KBC5 [Pmm2], start: r²SCAN, carriers: electrons by G0W0@r²SCAN → electron mass by G0W0, in the lightest direction 0.08 mₑ, electron mass by G0W0, in the heaviest direction 4.49 mₑ, assured density-of-states mass of the electrons by G0W0 0.34 mₑ, complexity factor of the electrons by G0W0 5.2, assured complexity factor of the electrons by G0W0 5.2